Calculated properties

Within r2SCAN+rVV10, CsRbSeS (P3m1) is found to have a 3p orbital population per S atom (occupied states) of 4.9 and a DOS-weighted average of E − E$_{VBM}$ over occupied S 3p states of -1.86 eV.
Within r2SCAN+rVV10 shifted to the HSE06 gap, HfSe$_2$ (R$\bar{3}$m) is found to have a static refractive index n(0) of 3.00, an optical dielectric constant of 8.99, an index of refraction at 589 nm of 3.75, a long-wavelength Δn of 0.533, a birefringence Δn at 589 nm of 1.113 and a photon energy hν at the 1 per micron onset of direct absorption of 2.23 eV. In the lab, HfSe2 (CdI2 type, P-3m1) shows an electronic permittivity of 8.05 (in the basal plane, 298 K, infrared reflectance). In the lab, HfSe2 (P-3m1) shows a refractive index of 2.84 (at 589 nm, only one index listed).
K$_2$AuAlCl$_6$ (C2) was studied in r2SCAN+rVV10, where its DOS-weighted average of E − E$_{VBM}$ over occupied Cl 3p states equals -2.26 eV.
Li$_4$ZrO$_4$ (Cmcm) was studied in DFT (r2SCAN), where its modulus of rigidity (G) equals 41 GPa and its Young modulus equals 104 GPa.
stannite Cu$_2$ZnSiTe$_4$ (I$\bar{4}$2m) was studied in DFT (LDA), where its ΔE$_f$ equals -0.1 eV/atom.
Within DFT (r2SCAN), orthorhombic Cs2PtCl2Br2 (Pmm2) ((001) plane strained biaxially by -3%) (remark: without LO-TO splitting) is found to have a highest Γ-point phonon frequency of 302 cm-1.
K$_2$NaInCl$_4$ (P2/m) was studied in r2SCAN+rVV10, where its V/N equals 29 Å^3/atom.
SrMg$_{14}$FeO$_{16}$ (Pmmm) was studied in hybrid DFT (HSE06), where its calculated E$_g$ equals 3.0 eV.